{"formula": "KSn2Sb2", "sg": "R-3m", "xc": "r2SCAN+rVV10", "cell volume (hexagonal axes, Z = 3) [Å³]": 497.4}
{"formula": "CaPoF6", "sg": "#1", "xc": "r2SCAN", "cell volume V [Å³]": 120.3, "number of atoms in the cell": 8}
{"formula": "ordered MoSb0.25As0.75", "sg": "#6", "xc": "r2SCAN", "cell volume V (8 atoms) [Å³]": 137.1}
{"formula": "K2NaBi", "sg": "#216", "xc": "r2SCAN", "volume of the unit cell (Z = 4) [Å³]": 558.0}
{"formula": "Zn2InOF5", "sg": "#31", "xc": "r2SCAN+rVV10", "unit cell volume (18 atoms) [Å³]": 218.7}
{"formula": "Co7Pt", "sg": "#187", "xc": "r2SCAN", "unit-cell volume (Z = 1) [Å³]": 90.96}
{"formula": "CsGe3P3", "sg": "#12", "xc": "r2SCAN+rVV10", "volume of the unit cell [Å³]": 719.6, "number of atoms in the cell": 28}
{"formula": "CoNi4Si10", "sg": "#166", "xc": "SevenNet-0 (machine-learned potential)", "volume of the unit cell (hexagonal axes, 45 atoms) [Å³]": 597.4}
{"formula": "CsSnAsTe", "sg": "#31", "xc": "r2SCAN+rVV10", "volume of the conventional unit cell [Å³]": 312.6, "number of formula units Z": 2}
{"formula": "Ni3Pt5", "sg": "#229", "xc": "r2SCAN", "cell volume V [Å³]": 442.9, "number of atoms in the cell": 32, "volume per atom [Å³]": 13.84}
{"formula": "TlEr2In3O9", "sg": "#185", "xc": "r2SCAN", "conventional cell volume [Å³]": 414.6, "number of formula units Z": 2}
{"formula": "BeIn2SiS4", "sg": "#2", "xc": "r2SCAN", "volume of the conventional unit cell (Z = 2) [Å³]": 382.1}
{"formula": "Sn2NbTe6", "sg": "#1", "xc": "r2SCAN+rVV10", "conventional cell volume [Å³]": 544.1, "number of formula units Z": 2}
{"formula": "cotunnite-type ZrO2", "sg": "#62", "xc": "r2SCAN", "conventional cell volume [Å³]": 121.4, "number of atoms in the cell": 12, "volume per atom [Å³]": 10.11}
{"formula": "CsYZnSe3", "sg": "#63", "xc": "vdW-DF2", "unit-cell volume [Å³]": 787.9, "number of formula units Z": 4}
{"formula": "Cs2PdHgI6", "sg": "I4/mmm", "xc": "SevenNet-0 (machine-learned potential)", "unit cell volume (20 atoms) [Å³]": 906.0, "volume per atom [Å³]": 45.30}
{"formula": "ScTa12As8S8", "sg": "#160", "xc": "r2SCAN", "unit cell volume (hexagonal axes, 87 atoms) [Å³]": 1575, "volume per atom [Å³]": 18.10}
{"formula": "zinc-blende BeSe", "sg": "#216", "xc": "PBEsol", "unit cell volume (Z = 4) [Å³]": 135.4}
{"formula": "Ti4ZnInN2", "sg": "#187", "xc": "r2SCAN+rVV10+SOC", "volume of the conventional unit cell (Z = 1) [Å³]": 108.2, "volume per atom [Å³]": 13.53}
{"formula": "CdAs2O6", "sg": "#162", "xc": "PBEsol", "volume of the conventional unit cell [Å³]": 100.8, "number of atoms in the cell": 9}
{"formula": "Hg2SeTe", "sg": "#122", "xc": "Stillinger-Weber (force field)", "cell volume V [Å³]": 492.9, "number of formula units Z": 4}
{"formula": "Hf2SeS", "sg": "#187", "xc": "r2SCAN", "volume of the conventional unit cell [Å³]": 72.80, "number of formula units Z": 1}
{"formula": "CsRbCdSiSe4", "sg": "#15", "xc": "r2SCAN+rVV10", "unit cell volume [Å³]": 2046, "number of atoms in the cell": 64}
{"formula": "WC-type RuB", "xc": "r2SCAN", "unit cell volume [Å³]": 20.16, "number of atoms in the cell": 2}